According to r2SCAN+rVV10, C20H12CuN2O4 (C2/c) has a computed layer band gap of 1.66 eV and a computed layer least direct gap within one spin of 2.12 eV.

According to HSE06, Tl2(SeO3)3 (P2_1/c) has a computed layer band gap of 3.99 eV.